DFT results

Fm-3m NaCl(100) on R-3m RbPrSe2(10-14)
functional: r²SCAN+rVV10
ideal work of separation: 0.312 J/m2
shortest interatomic distance across the interface: 2.99 angstrom
interface dipole: -0.0355 eV

Ba2MgWO6 (110)/InGaAs2 (112) [zincblende (110)] interface
functional: r²SCAN+rVV10
ideal work of separation: 0.72 J/m2
shortest interatomic distance across the interface: 2.18 angstrom
interface dipole: -1.20 eV

B-terminated ReB2 (0001) (rhenium diboride type) covered by Ca (111)
functional: r²SCAN+rVV10
ideal work of separation: 2.77 J/m2
work of adhesion Wad (at most 2γ_metal): 1.12 J/m2
angle of contact: 0 deg
equilibrium interfacial distance d0: 2.02 angstrom

LaBO3 (101)/BeS (110) interface
functional: r²SCAN+rVV10
ideal work of separation: 0.867 J/m2
shortest interatomic distance across the interface: 1.58 angstrom
interface dipole: -1.21 eV